Calculated properties

compound; theory; remark; theoretical bandgap energy with band tails included [eV]
a-Si0.66Mg0.34O1.468N0.128; HSE06; a learned potential made the glass; 4.653
amorphous Si47Al46Ti7 oxynitride with 11% N; HSE06; a learned potential made the glass; 3.544